First-principles data

1. Nb5Hf [C2/m]: HSE unit cell volume 223.2 Å³, number of atoms in the cell 12, volume per atom 18.60 Å³
2. Fe2MnSi [Fm-3m]: MACE-MPA-0 (a learned potential that was trained on PBE), at its own relaxed structure and not DFT's conventional cell volume 173.6 Å³, number of formula units Z 4
3. Al8W [I4/mmm, no. 139]: r2SCAN+rVV10 cell volume (18 atoms) 280.0 Å³, volume per atom 15.56 Å³
4. GeSi [P-6m2, no. 187]: HSE unit cell volume 170.4 Å³, number of atoms in the cell 8
5. Co8CuTiW2 [P3m1, no. 156]: GGA-PBEsol unit-cell volume (12 atoms) 136.9 Å³
6. scheelite-type ScVO4 [I41/a]: SG4 unit cell volume (24 atoms) 248.0 Å³
7. Cu5GaO3S [P21/c, no. 14]: r2SCAN+rVV10 volume of the unit cell 522.0 Å³, number of formula units Z 4
8. CaLa3N [Pm-3m, no. 221]: r2SCAN+rVV10 unit cell volume (Z = 1) 146.4 Å³
9. AgAu3In8 [P422]: GGA-PBEsol cell volume V (12 atoms) 260.1 Å³
10. N3TiW [C2/m, no. 12]: r²SCAN volume of the unit cell 219.4 Å³, number of atoms in the cell 20
11. Gd3Ni7B2 [P63/mmc]: r²SCAN unit cell volume (24 atoms) 318.0 Å³
12. magnesium silicon nitride (MgSiN2) [R-3m, no. 166]: SevenNet-0 (machine-learned potential) unit cell volume (hexagonal axes) 103.5 Å³, number of formula units Z 3
13. Mn5Pb [Cmmm, no. 65]: PET-OMat-S (machine-learned potential) unit cell volume (12 atoms) 157.4 Å³, volume per atom 13.12 Å³
14. A15 Nb3Ga [Pm-3n]: r²SCAN volume of the conventional unit cell (Z = 2) 137.7 Å³
15. CdNiPbPt [F-43m, no. 216]: DFT-LDA volume of the conventional unit cell 265.2 Å³, number of formula units Z 4, volume per atom 16.57 Å³
16. AlGaS2SrTe2 [Pnc2, no. 30]: GGA-PBEsol unit-cell volume (14 atoms) 384.9 Å³, volume per atom 27.49 Å³
17. Ti3SnO8 [P-43m]: revTPSS volume of the conventional unit cell (Z = 1) 119.3 Å³
18. H4NO7P2V [P21/c, no. 14]: r2SCAN+U unit cell volume (60 atoms) 602.4 Å³
19. Mg2VI6 [P-31m]: rev-vdW-DF2 unit cell volume 299.1 Å³, number of formula units Z 1
20. Ca2Si3 [Immm]: SOGGA unit cell volume (10 atoms) 201.5 Å³
21. Ac2ClEuO4 [P4/mmm, no. 123]: r2SCAN+rVV10 unit-cell volume 155.3 Å³, number of formula units Z 1, volume per atom 19.41 Å³
22. Ge2SbScSe5 [P3m1, no. 156]: rev-vdW-DF2 unit cell volume (Z = 1) 217.1 Å³
23. IrLaPtSi2 [I-4m2, no. 119]: r2SCAN+rVV10 volume of the unit cell 174.8 Å³, number of formula units Z 2
24. CdO14P4V2 [P-1, no. 2]: GGA-PBE unit cell volume (21 atoms) 260.3 Å³